DFT results

1. AuAlS₂ in P4₂/m: MACE-MPA-0 (machine-learned potential) Voigt–Reuss–Hill shear modulus 6.46 GPa, isotropic Young's modulus in the Voigt–Reuss–Hill (VRH) scheme 15.17 GPa, C11 13.94 GPa, C12 -4.29 GPa, C13 4.76 GPa, C33 57.80 GPa